{"formula": "monoclinic MnO6Pb2Pu", "sg": "C2/m, monoclinic", "xc": "r²SCAN+U", "energy above the convex hull [meV/atom]": 123, "density ρ [g/cm3]": 9.40}
{"formula": "monoclinic Cd2Te3Zn(010) slab", "sg": "Cc, monoclinic", "case": "6.7 Å thick", "xc": "WC", "remark": "doubtful: it includes the strain energy of another functional's geometry", "E_surf [J/m2]": 0.3}
{"formula": "orthorhombic Bi3InPd4", "sg": "Imm2, orthorhombic", "xc": "PBEsol+DMFT", "highest long-lived on-site d-electron moment in the paramagnetic (PM) phase [Bohr magnetons]": 0.024, "max. d-shell μ_inst [Bohr magnetons]": 0.688, "quasiparticle mass renormalisation": 1.013}
{"formula": "orthorhombic Ni5ScSi2", "sg": "Immm, orthorhombic", "xc": "DFT-r2SCAN", "real permittivity ε′ at 633 nm": -7.8, "imaginary part of the dielectric function at 633 nm": 20}
{"formula": "tetragonal Hf2InTi", "sg": "P4/mmm, tetragonal", "xc": "PBEsol+DMFT", "highest long-lived on-site d-electron moment in the paramagnetic (PM) phase [Bohr magnetons]": 0.134, "max. d-shell μ_inst [Bohr magnetons]": 1.622, "quasiparticle mass renormalisation": 1.059}
{"formula": "rhombohedral Ag3Se3Y", "sg": "R-3, rhombohedral", "case": "valence-band holes", "xc": "HSE06 + SOC", "S at carrier concentration 1e+18 cm⁻³ and T = 600 K [μV K⁻¹]": 636, "S at carrier concentration 1e+19 cm⁻³ and T = 600 K [μV K⁻¹]": 440, "S at carrier concentration 1e+20 cm⁻³ and T = 600 K [μV K⁻¹]": 254, "S at carrier concentration 1e+21 cm⁻³ and T = 600 K [μV K⁻¹]": 89}
{"formula": "RaSr3Zr4O12", "sg": "Amm2", "xc": "DFT-r2SCAN", "mean Bader charge on radium atoms [e]": 1.58, "mean Bader charge on strontium atoms [e]": 1.63, "mean Bader charge on zirconium atoms [e]": 2.64, "mean Bader charge on oxygen atoms [e]": -1.42}
{"formula": "triclinic Cl6NpSe4", "sg": "P-1, triclinic", "xc": "r²SCAN+rVV10 shifted to the HSE06 gap", "n(589 nm) at 13° from the a axis": 2.01, "n(589 nm) at 20° from c": 2.28, "index of refraction at 37° to the b-axis for a wavelength of 589 nm": 2.79}
{"formula": "tetragonal AsMnNi5", "sg": "P4/mmm, tetragonal", "xc": "DFT-r2SCAN", "number of 4p electrons per arsenic atom in filled states": 3.8, "EF-referenced center of mass of the occupied As 4p partial DOS [eV]": -5.20}
{"formula": "rhombohedral Ag2GaLa4Zn", "sg": "R3m, rhombohedral", "case": "R3m ordering, 25% unlike pairs", "xc": "PET-OMAD-S (machine-learned potential)", "energy relative to the R-3m ordering with 100% unlike pairs [meV/atom]": -7.916}
{"formula": "monoclinic HfRhZn3", "sg": "P2_1/m, monoclinic", "xc": "DFT-r2SCAN", "free-carrier plasma frequency [eV]": 3.27, "root-mean-square Fermi velocity [×10⁵ m/s]": 5.29, "bulk resistivity × electron mean free path [×10⁻¹⁶ Ω m²]": 27.4, "lowest Drude plasma frequency [eV]": 2.75, "highest plasma frequency ωp in any direction [eV]": 3.73, "ρ × λ (best axis) [×10⁻¹⁶ Ω m²]": 23.6}
{"formula": "cubic AlPtTa6", "sg": "Pm-3, cubic", "xc": "MACE-MPA-0 (machine-learned potential)", "GH [GPa]": 93.18, "isotropic Young's modulus in the Voigt–Reuss–Hill (VRH) scheme [GPa]": 242.0, "elastic stiffness c11 [GPa]": 355.3, "elastic stiffness c12 [GPa]": 122.9, "elastic stiffness c44 [GPa]": 80.35, "ν (Hill average)": 0.299}
{"formula": "rhombohedral CrGa2O6V", "sg": "R3, rhombohedral", "xc": "r²SCAN+U", "pressure derivative of the band gap [meV/GPa]": -4.4, "calculated derivative of the band gap with respect to ln V [eV]": 1.01, "calculated change in the smallest direct energy gap per unit volumetric strain [eV]": 0.67, "volume scaling exponent of the magnetic moment": 0.14, "bulk modulus under hydrostatic loading [GPa]": 228}
{"formula": "orthorhombic Ba2PdPtSi4", "sg": "Amm2, orthorhombic", "xc": "DFT-PBEsol", "mean density of states in a window of roughly ±0.2 eV centred on EF [states/eV per atom]": 0.341}
{"formula": "monoclinic GaSc4Se2Te", "sg": "P2/m, monoclinic", "xc": "DFT-r2SCAN", "shear modulus μ [GPa]": 42.7, "Young's modulus E [GPa]": 107, "ν": 0.26, "density ρ [g/cm3]": 5.06, "bulk modulus under hydrostatic loading [GPa]": 73.9, "universal anisotropy index (5G_V/GR + KV/KR − 6)": 0.82}
{"formula": "Pm-3m NiAl(110) contact on P2_1/m Bi2In4S9(001)", "xc": "r²SCAN+rVV10 with HSE06 band edges", "remark": "this method failed a lab check: a barrier's change between two metals on one substrate", "Schottky barrier Φp [eV]": 1.88}